Simulation summary

Task: estimate the r²SCAN result for Y4Fe2Ga5 (P2/m).
Answer: Bader partial charge averaged over Y sites 1.60 e, Bader partial charge averaged over Fe sites -0.74 e and Bader partial charge averaged over Ga sites -0.99 e